{"formula": "IrCoGeSi", "sg": "Pmn2_1", "xc": "HSE06 hybrid DFT", "volume of the unit cell [Å³]": 106.3, "number of atoms in the cell": 8}
{"formula": "scheelite-type BaMoO4", "xc": "r2SCAN meta-GGA", "unit-cell volume [Å³]": 402.5, "number of atoms in the cell": 24, "volume per atom [Å³]": 16.77}
{"formula": "Pd8HgGe2", "sg": "C2/m", "xc": "MACE-MPA-0 (machine-learned potential)", "cell volume V [Å³]": 353.0, "number of atoms in the cell": 22, "volume per atom [Å³]": 16.04}
{"formula": "Cd2Hg2ZnTe5", "sg": "Imm2", "xc": "PET-OMat-S (machine-learned potential)", "volume of the unit cell [Å³]": 702.9, "number of formula units Z": 2}
{"formula": "Ta3SnS6", "sg": "P6_3/mcm", "xc": "DFT (PBE)", "volume of the conventional unit cell [Å³]": 429.5, "number of atoms in the cell": 20, "volume per atom [Å³]": 21.47}
{"formula": "γ-TiAl", "xc": "HSE06+D3", "cell volume [Å³]": 30.72, "number of atoms in the cell": 2, "volume per atom [Å³]": 15.36}
{"formula": "SrMg5Ga2", "sg": "Immm", "xc": "DFT (PBEsol)", "conventional cell volume [Å³]": 377.3, "number of formula units Z": 2}
{"formula": "MgCo2B2", "sg": "I4/mmm", "xc": "r2SCAN meta-GGA", "cell volume V [Å³]": 96.30, "number of formula units Z": 2}